{"compound": "LiNiPd2", "space_group": "Cmmm", "method": "r²SCAN", "unit cell volume (Z = 2) [Å³]": 103.4}
{"compound": "ordered HfS0.5Se1.5", "space_group": "C2/m", "method": "r2SCAN+D3(BJ)", "cell volume (24 atoms) [Å³]": 591.4}
{"compound": "Ta3NbC2", "space_group": "P3m1", "method": "GGA-PBEsol", "cell volume [Å³]": 81.98, "number of atoms in the cell": 6}
{"compound": "Sc2SnSe3S", "space_group": "Cm", "method": "r2SCAN+SOC", "conventional cell volume [Å³]": 363.3, "number of atoms in the cell": 14, "volume per atom [Å³]": 25.95}
{"compound": "Re2RuC", "space_group": "P-6m2", "method": "r²SCAN", "conventional cell volume (4 atoms) [Å³]": 48.28}
{"compound": "Y2ZnSnBi", "space_group": "P63/mmc", "method": "r²SCAN", "volume of the conventional unit cell [Å³]": 530.4, "number of formula units Z": 4, "volume per atom [Å³]": 26.52}
{"compound": "CsCl-type KI", "method": "PET-MAD-S 1.6+D3(BJ) (machine-learned potential)", "volume of the unit cell [Å³]": 75.88, "number of formula units Z": 1, "volume per atom [Å³]": 37.94}
{"compound": "CsZnBiBr6", "space_group": "P-31c", "method": "HSE06", "unit cell volume [Å³]": 727.8, "number of atoms in the cell": 18}
{"compound": "SrRuGe3", "space_group": "P63/mmc", "method": "GGA-PBEsol", "unit cell volume [Å³]": 189.6, "number of atoms in the cell": 10}
{"compound": "BaSrPtZn", "space_group": "R3m", "method": "r²SCAN", "volume of the conventional unit cell (hexagonal axes) [Å³]": 424.5, "number of formula units Z": 3}
{"compound": "Pb2CdSn3Te6", "space_group": "C2/m", "method": "MS0", "cell volume (Z = 2) [Å³]": 759.4}
{"compound": "Al2O3", "space_group": "C2/m", "method": "rigid-ion Morse (force field)", "conventional cell volume [Å³]": 258.5, "number of formula units Z": 6}
{"compound": "MnGa3", "space_group": "P42/mnm", "method": "MACE-MPA-0 (machine-learned potential)", "conventional cell volume (16 atoms) [Å³]": 267.2}
{"compound": "Mo3S4Te2", "space_group": "Cm", "method": "MACE-MPA-0+D3(BJ) (machine-learned potential)", "unit cell volume (18 atoms) [Å³]": 350.9}
{"compound": "ScSe", "space_group": "P-6m2", "method": "rSCAN", "unit-cell volume [Å³]": 41.18, "number of atoms in the cell": 2}
{"compound": "CaCr2Te4", "space_group": "Fd-3m", "method": "r2SCAN+rVV10", "unit cell volume (Z = 8) [Å³]": 1706}